First-principles data

tetragonal Nb1 O3 Rb1 (P4mm)
functional: r2SCAN meta-GGA
unit cell volume: 81.10 Å³
number of formula units Z: 1

cubic Cu1 Hf1 Ru1 Sc1 (F4̄3m)
functional: DFT-LDA
unit cell volume (Z = 4): 254.2 Å³
volume per atom: 15.89 Å³